{"formula": "alpha-Li₃N", "xc": "HSE06+D3", "cell volume (Z = 1) [Å³]": 39.88}
{"formula": "rock-salt MgS", "xc": "SCAN", "cell volume (Z = 4) [Å³]": 139.5, "volume per atom [Å³]": 17.44}
{"formula": "wurtzite ZnS", "sg": "P63mc", "xc": "LAK", "cell volume [Å³]": 81.50, "number of formula units Z": 2, "volume per atom [Å³]": 20.37}
{"formula": "wurtzite InSb", "sg": "P63mc", "xc": "PET-OMat-S (machine-learned potential)", "cell volume [Å³]": 146.1, "number of atoms in the cell": 4}
{"formula": "PbZn₃Te₄", "sg": "#160", "xc": "PET-OMAD-S (machine-learned potential)", "cell volume (hexagonal axes) [Å³]": 758.4, "number of atoms in the cell": 24, "volume per atom [Å³]": 31.60}
{"formula": "KSbS₂", "sg": "#164", "xc": "LDA", "cell volume [Å³]": 98.40, "number of atoms in the cell": 4}
{"formula": "CaMgNiGa₂", "sg": "#123", "xc": "OFR2", "cell volume [Å³]": 97.14, "number of formula units Z": 1}
{"formula": "MgB₂O₄", "sg": "#15", "xc": "r2SCAN", "cell volume [Å³]": 218.4, "number of atoms in the cell": 28, "volume per atom [Å³]": 7.800}
{"formula": "2H-InCuO₂", "sg": "#194", "xc": "PET-OMAD-S+D3(BJ) (machine-learned potential)", "cell volume (Z = 2) [Å³]": 107.1}
{"formula": "Cd3BeSeTe3", "sg": "Pmm2", "xc": "PET-OMAD-S (machine-learned potential)", "cell volume (Z = 1) [Å³]": 234.6}
{"formula": "tetragonal perovskite PbTiO₃", "xc": "PBEsol", "cell volume [Å³]": 63.50, "number of formula units Z": 1, "volume per atom [Å³]": 12.70}
{"formula": "Cs₂Rb₃KBr₆", "sg": "#65", "xc": "SevenNet-l3i5 (machine-learned potential)", "cell volume [Å³]": 922.4, "number of formula units Z": 2, "volume per atom [Å³]": 38.43}
{"formula": "CsSnBr3", "sg": "I4/mcm", "xc": "LDA", "cell volume [Å³]": 723.2, "number of formula units Z": 4}
{"formula": "NaVS2", "sg": "Cm", "xc": "r2SCAN+rVV10", "cell volume (Z = 6) [Å³]": 423.8}
{"formula": "Y₃Cu₃Sb₄", "sg": "#220", "xc": "r2SCAN", "cell volume [Å³]": 876.4, "number of formula units Z": 4}
{"formula": "W₃ReS₈", "sg": "#25", "xc": "PBE+D3(BJ)", "cell volume [Å³]": 207.8, "number of atoms in the cell": 12, "volume per atom [Å³]": 17.32}
{"formula": "CaAlBr₆", "sg": "#225", "xc": "r2SCAN-L", "cell volume (Z = 4) [Å³]": 1201, "volume per atom [Å³]": 37.54}
{"formula": "Ba2AlTaO6", "sg": "Fm-3m", "xc": "HSE06", "cell volume [Å³]": 503.7, "number of formula units Z": 4}
{"formula": "Nd₃GaTe₂", "sg": "#71", "xc": "HSE06", "cell volume (12 atoms) [Å³]": 369.8}
{"formula": "ScMgNi₅", "sg": "#156", "xc": "r2SCAN", "cell volume (Z = 11) [Å³]": 981.0, "volume per atom [Å³]": 12.74}
{"formula": "BeHCl", "sg": "Cmc21", "xc": "r2SCAN+rVV10", "cell volume (Z = 4) [Å³]": 170.4}
{"formula": "In₄N₃As", "sg": "#25", "xc": "r2SCAN", "cell volume [Å³]": 145.3, "number of formula units Z": 1}
{"formula": "ordered CaSe₀.₅Te₀.₅", "sg": "#166", "xc": "PBE", "cell volume (hexagonal axes, 12 atoms) [Å³]": 354.4}
{"formula": "CrO₂(OH)", "sg": "#1", "xc": "r2SCAN", "cell volume [Å³]": 109.5, "number of atoms in the cell": 10}